- TiFeNiGa in F-43m: r²SCAN ΔE_hull 30 meV/atom, cohesive energy E_c 4.62 eV per atom, electronic density of states at the Fermi level N(E_F) 0.43 per eV per atom, unenhanced Sommerfeld coefficient γ 4.00 mJ/(mol K²), volumetric mass density 7.71 g/cc